DFT results

Formula & Space group & Case & Method & Remark & Result \\
\hline
orthorhombic RbO (001) on tetragonal Bi$_2$O$_2$Se (103) & - & - & r²SCAN+rVV10 & - & work of interfacial separation 0.41 J/m2; d$_{min}$ (film–substrate) 2.79 Å; dipole-induced potential shift at the interface -2.63 eV \\
WC-type ZrTe (11$\bar{2}$0) on hexagonal Ti (0001) & - & - & r²SCAN+rVV10 & - & work of interfacial separation 2.83 J/m2; d$_{min}$ (film–substrate) 2.67 Å; ΔΦ (ZrTe relative to Ti) -1.00 eV \\
alpha-zirconium monosilicide & No. 62 & at 600 K & r2SCAN & - & phonon frequency below which 50% of the heat is carried 96 cm-1; phonon frequency below which 90% of the heat is carried 152 cm-1 \\
monoclinic CH$_3$Cl$_3$Te & No. 14 & - & r²SCAN+rVV10 & - & B/G 2.66; longitudinal sound velocity 2.53 km s⁻¹; v$_t$ 1.27 km s⁻¹; v$_m$ 1.42 km s⁻¹; Θ$_D$ 160 K; minimal lattice thermal conductivity (k$_{min}$) 0.40 W/(m·K) \\
CaNiO3 & P63mc & - & r²SCAN+U & - & energy above the convex hull 66 meV atom⁻¹; calculated density 4.34 g/cm^3 \\
monolayer GaSe on Nb2CS2 & - & - & r²SCAN+rVV10 with HSE06 band edges & this method failed a lab check: a barrier's change between two contacts, against spectra & n-type barrier height 2.18 eV; p-type barrier height 0.809 eV \\
monoclinic MgCo$_3$O$_6$ & No. 12 & - & r2SCAN & the magnetic order is undecided & maximum atomic magnetic moment μ$_{max}$ 0.25 Bohr magnetons; magnetic polarization J 0.00 T; Fermi-level spin polarization magnitude 0.00 %; magnetic energy difference ΔE = E$_{other}$ − E$_{FM}$ (lowest-energy other order) -2 meV per magnetic atom \\
orthorhombic La$_2$AgAu & No. 26 & - & r2SCAN & - & bulk modulus 62 GPa \\
Sr0.5Ba1.5Ti6O13 & C2/m & random alloy & r²SCAN+U & - & mixing energy per atom (ΔE$_{mix}$) 0.7 meV atom⁻¹; alloy interaction parameter 0.037 eV per shared site; net spin magnetic moment per atom 0.00 μB/atom; calculated density 4.63 g/cm^3; departure of the cell volume from Vegard's law (positive if larger) 0.0 % \\
monoclinic In$_2$GaTe$_4$Br & No. 5 & - & r²SCAN+rVV10 & - & formation energy per atom -0.46 eV per atom \\
orthorhombic Ba$_3$NbF$_{10}$ & No. 63 & - & r²SCAN shifted to the HSE06 gap & - & energy at which direct absorption first reaches 1 per micrometre 5.83 eV; theoretical absorption onset energy minus bandgap 2.31 eV; energy at which direct absorption first reaches 10 per micrometre 8.95 eV; direct absorption coefficient at 589 nm 0.00 per μm; ideal solar conversion efficiency of a 0.5 micron thick PV cell without phonon-assisted absorption 0.2 % \\
2H-WSe2 & P63/mmc & Sb on Se's site, in the growth that favours it most & r²SCAN+rVV10 with HSE06 band edges & - & defect formation energy ΔH$_D$,q (q = 0, E$_F$ = E$_V$) 1.58 eV; defect formation energy ΔH$_D$,q (q = -1, E$_F$ = E$_V$) 1.67 eV \\
hexagonal Y$_3$Al & No. 194 & - & r2SCAN & - & Y 4d PDOS at E$_F$ (states/eV/Y atom) 1.01; Al 3p PDOS at E$_F$ (states/eV/Al atom) 0.27 \\
trigonal Ba$_3$EuNb$_2$O$_9$ & No. 164 & - & r2SCAN & - & site-resolved magnetic moment (Eu) 6.38 Bohr magnetons; site-resolved magnetic moment (Nb) 0.08 Bohr magnetons \\
tetragonal manganese selenide & No. 119 & neutral vacancy on the Se sublattice, 32-atom cell & PBEsol & - & cell spin magnetic moment 0.000 Bohr magnetons; maximum atom-resolved spin moment 4.132 Bohr magnetons \\
Pm-3n Nb3Te(100) on C2221 Y3TaO7(010) & - & - & r²SCAN+rVV10 & this method failed a lab check: work of separation & work of interfacial separation 1.45 J/m2 \\
rhombohedral RhSb$_3$S$_8$ & No. 166 & at 600 K & r²SCAN+rVV10 & - & median speed of heat-carrying phonons along the lowest-κ direction 1.4 km s⁻¹; median lifetime of heat-carrying phonons along the direction of lowest thermal conductivity 31 ps \\
Sc2FeCuCo4C2 & I4/mmm & at 2 GPa & PBEsol+DMFT & - & theoretical energy gap 0.00 eV \\
tetragonal Ca$_3$ScZn$_4$ & No. 123 & - & r2SCAN & - & Ca 3d PDOS at E$_F$ (states/eV/Ca atom) 0.56; Sc 3d PDOS at E$_F$ (states/eV/Sc atom) 1.12; Zn 3d PDOS at E$_F$ (states/eV/Zn atom) 0.008 \\
rhombohedral Ba$_2$Ag$_6$ZnGa & No. 166 & - & r2SCAN & - & intraband plasma frequency 3.44 eV; r.m.s. Fermi speed 4.93 ×10⁵ m/s; figure of merit ρ$_{0λ}$ 21.8 ×10⁻¹⁶ Ω m²; smallest intraband plasma frequency 3.27 eV; maximum plasma frequency 3.52 eV; resistivity × MFP along the best axis 21.0 ×10⁻¹⁶ Ω m² \\
SrTi2Ir2 & I4/mmm & 193Ir Mössbauer spectrum & r2SCAN & - & Ir isomer shift δ (vs. Ir metal) 2.90 mm/s \\
rhombohedral CsLiHg$_2$Br$_6$ & No. 148 & - & r²SCAN+rVV10 shifted to the HSE06 gap & - & ordinary-ray index of refraction at a wavelength of 589 nm 1.97; n (E ∥ c, λ = 589 nm) 1.92 \\
orthorhombic NaMoO$_2$(AsO$_4$) & No. 29 & - & r2SCAN & - & d$_{NN}$(As–O) 1.66 Å; d$_{NN}$(Mo–O) 1.71 Å; d$_{NN}$(Na–O) 2.31 Å \\
hexagonal PmAl$_3$ & No. 194 & - & linear response in r²SCAN & - & electron-phonon coupling constant λ 0.29 \\
orthorhombic MnCrSb$_2$O$_8$ & No. 65 & at 300 K & r²SCAN+U & - & lattice contribution to the thermal conductivity along a within one grain of size 100 nm 14 W/(m·K); lattice contribution to the thermal conductivity along b within one grain of size 100 nm 9.6 W/(m·K); lattice thermal conductivity κ$_L$ of an individual 100 nm crystallite along the c axis 24 W/(m·K) \\
CsCuPoTe2Se & P212121 & - & r²SCAN+rVV10 & - & bulk modulus 20 GPa \\
orthorhombic Cu$_2$SiS$_3$ & No. 36 & H interstitial & r²SCAN with HSE06 band edges & - & ε(+/-) − E$_v$ 0.93 eV; E$_c$ − ε(+/-) 1.46 eV \\
triclinic Y$_3$TaO$_7$ & No. 1 & - & r2SCAN & - & energy above the convex hull 112 meV atom⁻¹; crystal binding energy relative to isolated atoms 7.26 eV per atom; calculated density 6.22 g/cm^3; DFT+SOC formation energy -3.603 eV per atom \\
tetragonal CaCu$_2$SiS$_4$ & No. 121 & - & r2SCAN & - & wavenumber of the most intense Raman band 285 cm-1; percent area of the most intense Raman band 36; Raman efficiency dS/dΩ of the most intense line 1100 ×10⁻⁹ per cm per sr; Raman scattering efficiency integrated over the whole spectrum 3000 ×10⁻⁹ per cm per sr; mean optical dielectric constant 6.14 \\
monoclinic Na$_2$CaCuF$_6$ & No. 14 & - & r²SCAN+U & - & mean Bader basin volume V$_{Bader}$ of Na 8.3 Å3; mean Bader basin volume V$_{Bader}$ of Ca 11.5 Å3; mean Bader basin volume V$_{Bader}$ of Cu 9.1 Å3; mean Bader basin volume V$_{Bader}$ of F 15.3 Å3 \\
trigonal CaIrTeO$_6$ & No. 163 & - & r2SCAN & - & splitting between the top valence band and the next same-spin band 0.16 eV \\
trigonal GaAlSeS & No. 156 & - & r²SCAN and r²SCAN+rVV10 & - & ordinary index of refraction n$_o$ (E ⊥ c) 2.533; n (E ∥ c) 2.200 \\